First-principles data

When a Se substitutional on O in O-Zr glass (33.3 at.% Zr, balance O) is calculated with HSE06 (remark: this method missed its lab check; a learned potential made the glass), the σ of the vertical level E − EV over sites, q = +2 → +1 is 0.22 eV, the σ of the vertical level E − EV over sites, q = +1 → +2 is 0.18 eV, the σ of the vertical level E − EV over sites, q = +1 → 0 is 0.34 eV and the σ of the vertical level E − EV over sites, q = 0 → +1 is 0.34 eV. We ran HSE06 on interstitial H in amorphous InGaZnO4 (remark: this method missed its lab check; a learned potential made the glass) and found that its σ of the vertical level E − EV over sites, q = -1 → 0 is 0.60 eV.